Crystal; Symmetry; System; Functional; Remark; Result; measured
Co4PtCu; P-6; -; DFT-LDA; -; "D(E) averaged from about 0.2 eV below to about 0.2 eV above E_F 0.906 states/eV per atom; spin polarisation in the vicinity of the Fermi level -65.37 %; isotropic shear modulus μ (Hill approximation) 97.16 GPa; VRH-averaged elastic modulus E 258.8 GPa; elastic stiffness constant C11 401.9 GPa; elastic stiffness constant C12 219.6 GPa"; -
NiAlSn; No. 216; using the NiAlGe cell parameters; r²SCAN; -; "D(E) averaged from about 0.2 eV below to about 0.2 eV above E_F 0.283 states/eV per atom; Fermi-surface average of v_F 10.67 10⁵ m/s; largest atomic spin magnetic moment 0.001 Bohr magnetons; VRH Poisson's ratio 0.366; speed of sound (longitudinal, polycrystalline) 6.452 km/s; v_t (polycrystal) 2.968 km/s"; -
RhPt4Al5; P4/m; (110) surface, 14.3 Å film; HSE; -; D(E) averaged from about 0.2 eV below to about 0.2 eV above E_F 0.340 states/eV per atom; -
CrCo5; -; (100)-oriented slab, ~7 Å thick ({110} of the parent cubic lattice), outermost Co replaced by Fe; GGA-PBEsol; doubtful; "D(E) averaged from about 0.2 eV below to about 0.2 eV above E_F 1.326 states/eV per atom; spin polarisation in the vicinity of the Fermi level -45.16 %; largest atomic spin magnetic moment 2.515 Bohr magnetons"; -
Co2NiPd; No. 11; -; BEEF-vdW; -; "D(E) averaged from about 0.2 eV below to about 0.2 eV above E_F 1.119 states/eV per atom; spin polarisation in the vicinity of the Fermi level -76.30 %; largest atomic spin magnetic moment 1.761 Bohr magnetons"; -
NbCuNi6; Cmmm; -3% biaxial strain in the (001) plane; r²SCAN; -; "D(E) averaged from about 0.2 eV below to about 0.2 eV above E_F 0.935 states/eV per atom; energy difference ΔE with respect to the unstrained lattice 22.98 meV per atom; mean in-plane stress (negative in compression) -10.92 GPa"; -
AgIn2Bi; No. 160; -; HSE; -; "D(E) averaged from about 0.2 eV below to about 0.2 eV above E_F 0.296 states/eV per atom; Fermi-surface average of v_F 11.44 10⁵ m/s"; -
MnFe; No. 187; -; HSE12s; -; "D(E) averaged from about 0.2 eV below to about 0.2 eV above E_F 0.935 states/eV per atom; Fermi-surface average of v_F 4.408 10⁵ m/s"; -
Ag4CuZn5; No. 123; (1 1 0) surface, 6.3 Å thin film; HSE; -; D(E) averaged from about 0.2 eV below to about 0.2 eV above E_F 0.266 states/eV per atom; -
Y2ZrInO; No. 123; -; r²SCAN; -; "D(E) averaged from about 0.2 eV below to about 0.2 eV above E_F 0.608 states/eV per atom; ħω_p (directional average) 3.264 eV; ħω_p,ab 3.392 eV; intraband plasma energy for polarisation parallel to the c axis 2.993 eV; orientationally averaged ρλ figure of merit 21.35 10⁻¹⁶ Ω m²; ab-plane ρ × λ 20.13 10⁻¹⁶ Ω m²"; -
TaTiMn4B2; No. 38; uniaxial strain ∥ [100]: +2.4%; r²SCAN; doubtful; "D(E) averaged from about 0.2 eV below to about 0.2 eV above E_F 0.586 states/eV per atom; spin polarisation in the vicinity of the Fermi level -0.79 %; largest atomic spin magnetic moment 2.629 Bohr magnetons; energy difference ΔE with respect to the unstrained lattice 5.823 meV per atom; uniaxial stress σ (positive in tension) 6.625 GPa"; -
BaAl2NbO6; No. 121; -; r²SCAN; -; D(E) averaged from about 0.2 eV below to about 0.2 eV above E_F 0.455 states/eV per atom; -
V7Pt; No. 139; (1 0 0) surface, 10.5 Å thin film; TASK; -; D(E) averaged from about 0.2 eV below to about 0.2 eV above E_F 0.854 states/eV per atom; -
B2 CoFe; -; -; HSE; -; "D(E) averaged from about 0.2 eV below to about 0.2 eV above E_F 0.160 states/eV per atom; spin polarisation in the vicinity of the Fermi level 46.68 %; largest atomic spin magnetic moment 3.288 Bohr magnetons"; ordered moment 2.8 μB (for Fe, ordered alloy, approximate, neutron diffraction and magnetization)
ordered ScSb0.2As0.8; No. 71; -; GGA-PBEsol; -; "D(E) averaged from about 0.2 eV below to about 0.2 eV above E_F 0.165 states/eV per atom; isotropic shear modulus μ (Hill approximation) 51.36 GPa; VRH-averaged elastic modulus E 128.9 GPa; VRH Poisson's ratio 0.254; speed of sound (longitudinal, polycrystalline) 5.487 km/s; v_t (polycrystal) 3.149 km/s"; -
Hf2ZrAlC4; No. 47; -; optPBE-vdW; -; D(E) averaged from about 0.2 eV below to about 0.2 eV above E_F 0.411 states/eV per atom; -